First-principles data

formula & symmetry & case & functional & elastic Debye temperature [K] \\
\hline
Fr3Cs2HBr4 & C2/m & - & PBEsol & 102.4 \\
Sn2Ge3C & Imm2 & - & PBEsol & 307.1 \\
AgAlSTe & Cc & - & PBEsol & 226.6 \\
rubidium chromium sulfide RbCrS2 & R3m & - & PBEsol & 354.7 \\
intermetallic SnPb3 & R3m & - & r2SCAN & 123.3 \\
intermetallic VMoNi4 & Pmmn & superlattice with 2/2 periodicity & r2SCAN & 490.8 \\
zirconium molybdenum nitride Zr2MoN3 & C2/m & - & PBEsol & 685.5 \\
ordered Si0.5Ge0.3Sn0.2 & Cm & - & GFN1-xTB (tight binding) & 336.5 \\
ordered Hf0.5Ti1.5Ge & Fmm2 & - & r2SCAN & 380.8 \\